Calculated properties

r²SCAN run on cubic intermetallic CaYGa2 (space group Fm-3m) finished: interband ε2 (0.5 eV) = 19, interband ε2 (0.75 eV) = 21, interband ε2 (1 eV) = 15, interband ε2 (1.25 eV) = 14, interband ε2 (1.5 eV) = 17, interband ε2 (2 eV) = 25
r²SCAN+rVV10 run on tetragonal GeP4SnZn2 (space group I-4) finished: magnetic moment = 0.00 μB/atom
r²SCAN with HSE06 band edges run on CoBO3 (space group R-3c), B vacancy finished: transition level above valence band (-1/-2) = 2.86 eV, transition level below conduction band (-1/-2) = 0.40 eV
r²SCAN+rVV10 run on monoclinic CuSn2As3 (copper tin arsenide) (space group Cc), (010) face finished: surface energy = 0.78 J/m2
r²SCAN+rVV10 run on strontium sulfide (100) [Fm-3m]/silicon carbide (110) [F-43m] finished: work of separation = 0.715 J/m², shortest distance across = 2.37 Å, interface dipole = -2.23 eV
r²SCAN run on hexagonal intermetallic La5YSn3 (space group P63/mcm) finished: nearest neighbours (La–Sn) = 3.25 Å, nearest neighbours (La–La) = 3.44 Å, nearest neighbours (Y–Y) = 3.44 Å
GGA-PBEsol run on Cd5MgSTe5 (space group P3m1) finished: hole mass (harmonic mean over directions) = 0.203 m_e, shear modulus (Hill average) = 13.22 GPa, Young's modulus (Hill average) = 35.89 GPa, elastic constant C11 = 60.37 GPa, elastic constant C12 = 34.62 GPa
r²SCAN+U run on rhombohedral CsIn2NpBr6 (cesium indium neptunium bromide) (space group R3) finished: magnetic moment = 0.40 μB/atom
HSE06 + spin-orbit coupling run on triclinic BLi2NaO8P2 (space group P-1), n-type conduction finished: Seebeck coefficient at 900 K (doping 1e+18 per cm³) = -565 μV/K, Seebeck coefficient at 900 K (doping 1e+19 per cm³) = -368 μV/K, Seebeck coefficient at 900 K (doping 1e+20 per cm³) = -181 μV/K
r²SCAN run on Sc5ZrP6 (space group C2/m) finished: interband ε2 (0.5 eV) = 1.5, interband ε2 (0.75 eV) = 3.9, interband ε2 (1 eV) = 7.7, interband ε2 (1.25 eV) = 9.7, interband ε2 (1.5 eV) = 9.8, interband ε2 (2 eV) = 13
HSE run on rhombohedral Na3Y3IrO8 (sodium yttrium iridium oxide) (space group R-3m) finished: calculated band gap = 1.69 eV
r²SCAN run on monoclinic intermetallic Sr10Pd (space group C2/m) finished: magnetisation = 0.008 T, spin polarisation at Fermi level = -11 %
r²SCAN run on LiBaBO3 (space group P21/c) finished: mean on site force constant (Li) = 75 N/m, mean on site force constant (Ba) = 108 N/m, mean on site force constant (B) = 614 N/m, mean on site force constant (O) = 282 N/m
r²SCAN + spin-orbit coupling run on ScPt2Si (space group Cmcm) (remark: The undoped crystal's own electrons and holes change the coefficient by 10 μV/K or more up to 10²¹ per cm³ at 300 K, up to 10²¹ at 600 K and up to 10²¹ at 900 K, and the second set's often at heavier doping and lower temperature too. Those values hang on the overlap, and on giving electrons and holes the same relaxation time) finished: undoped Seebeck coefficient (a, 300 K) = 5 μV/K, undoped Seebeck coefficient (a, 600 K) = 8 μV/K, undoped Seebeck coefficient (a, 900 K) = 9 μV/K, undoped Seebeck coefficient (b, 300 K) = 7 μV/K, undoped Seebeck coefficient (b, 600 K) = 16 μV/K, undoped Seebeck coefficient (b, 900 K) = 23 μV/K
r²SCAN+U run on VSb2O5 (space group Pnma) finished: sizes of spin moments (with spin-orbit coupling, V) = 0.69 μB
HSE run on wurtzite OZn, carbon diffusing interstitially, 4+ charge state (remark: this method missed its lab check) finished: migration barrier (within the (0 0 1) plane) = 1.52 eV
r²SCAN+rVV10 run on strontium pyrotantalate (010) [Cmcm]/BST50(100) [I4mm] [perovskite (110)] finished: work of separation = 0.95 J/m², shortest distance across = 2.40 Å, interface dipole = -0.85 eV
r²SCAN run on orthorhombic intermetallic MgNiSn (space group Pnma) finished: field gradient Vzz (Mg) = 1.79 ×10²¹ V/m², field gradient's asymmetry (Mg) = 0.76, quadrupole coupling size (Mg) = 8.60 MHz, highest NQR line (Mg) = 2.37 MHz, field gradient Vzz (Ni) = 2.50 ×10²¹ V/m², field gradient's asymmetry (Ni) = 0.63
r²SCAN+rVV10 run on orthorhombic AsBiS3 (space group Pnma) finished: largest Pockels coefficient = 0.00 pm/V, largest n3r = 0.00 pm/V, largest n3r over the permittivity along the field = 0.00 pm/V
r²SCAN run on δ-NbNi3, +2% uniaxial strain along [010] finished: longest distance from Ni to its first shell of neighbours = 2.683 Å, mean transverse strain = -0.562 %
derived from a search for surface states (r²SCAN) run on chalcopyrite BeP2Sn (remark: may differ on a face or cut of like energy) finished: share of the crystal's semilocal gap that the face keeps = 66 %
r²SCAN+rVV10 run on cubic NdIrTe (neodymium iridium telluride) (space group F-43m) finished: shear modulus = 39 GPa, Young's modulus = 105 GPa
r²SCAN+rVV10 run on amorphous Sb56Se44 (at.%) (remark: a learned potential made the glass; this method failed its lab check; its conductivities tend to be low) finished: Allen-Feldman thermal conductivity (600 K) = 0.171 W/(m K)
r²SCAN run on hexagonal intermetallic HoZnIn (space group P63/mmc) finished: shear modulus = 50.7 GPa, Young's modulus = 124 GPa, Poisson ratio = 0.22, density = 8.64 g/cm³, hydrostatic bulk modulus = 70.9 GPa, universal anisotropy index = 0.38